Simulation summary

Task: estimate the r²SCAN result for Ti2Mn3Ga (P63/mmc).
Answer: average Bader volume of Ti 12.0 Å³, average Bader volume of Mn 15.4 Å³ and average Bader volume of Ga 17.2 Å³

Q: What does HSE give for tetragonal Ga₃AgP₂Te₂ (P4̄m2, No. 115)?
A: The calculated band gap is 0.97 eV.

Q: What does r2SCAN+rVV10 give for rhombohedral TmEr₃Na₄Se₈ (R3̄m, No. 166)?
A: The mh (∥ ab) is 0.51 m₀ and the hole eff. mass (c direction) is 3.2 m₀.

Task: estimate the r2SCAN+U result for tetragonal CrGaSbO₆ (P4₂nm, No. 102) (evaluated at temperature T = 300 K).
Answer: phonon thermal conductivity in the a direction inside one 100 nm grain 9.9 W/(m K), lattice thermal conductivity along the b axis within a single 100 nm grain 9.9 W/(m K) and grain-interior phonon thermal conductivity parallel to c at 100 nm grain size 9.0 W/(m K)